K2NaLiAu4S4 (Imm2) by MACE-MPA-0 (machine-learned potential) (remark: doubtful: it relaxed to a cell whose proportions differ from the given one's by over 8%) => volume of the conventional unit cell 670.6 Å³, number of formula units Z 2
VMnSi4 (P6422) by r2SCAN => volume of the conventional unit cell 212.0 Å³, number of formula units Z 3, volume per atom 11.78 Å³
tetragonal Heusler FeRh2Sn by HSE06 => volume of the conventional unit cell 119.2 Å³, number of formula units Z 2
cesium tetrathiotungstate (Ama2) by r2SCAN+rVV10 => volume of the conventional unit cell (28 atoms) 1009 Å³
rock-salt ScAs (Fm-3m) by MACE-MPA-0 (machine-learned potential) => volume of the conventional unit cell 165.6 Å³, number of atoms in the cell 8
Ti6AgTe2 (P-62m) by r2SCAN => volume of the conventional unit cell 165.4 Å³, number of formula units Z 1
Sr4ZnIn (P4/mmm) by optB88-vdW => volume of the conventional unit cell 226.6 Å³, number of formula units Z 1, volume per atom 37.77 Å³
TaTiHf2Nb2Si4 (P2/m) by PET-OMat-S (machine-learned potential) => volume of the conventional unit cell 165.3 Å³, number of formula units Z 1